DFT results

- InB3P2Sb2 (P3m1): HISS unit cell volume (8 atoms) 142.0 Å³
- LiCu2CrF7 (C2/c): PBE+U unit cell volume (Z = 4) 548.7 Å³, volume per atom 12.47 Å³
- Zr5VRu4 (P4/mmm): DFT (PBEsol) (remark: not the ground state; doubtful) unit cell volume 170.0 Å³, number of formula units Z 1
- BST50 (BaSrTi2O6) (R3m): DFT (PBEsol) unit cell volume (hexagonal axes, 30 atoms) 368.0 Å³
- TiMo3Co8 (P-4m2): DFT (PBEsol) unit cell volume 139.6 Å³, number of formula units Z 1, volume per atom 11.63 Å³
- Co2Al (I4/mcm): r2SCAN meta-GGA unit cell volume (Z = 4) 145.6 Å³, volume per atom 12.13 Å³
- Ge3VO8 (Pmmm): r2SCAN meta-GGA unit cell volume 113.0 Å³, number of formula units Z 1
- FeIrSi (Pnma): r2SCAN meta-GGA unit cell volume 163.8 Å³, number of atoms in the cell 12, volume per atom 13.65 Å³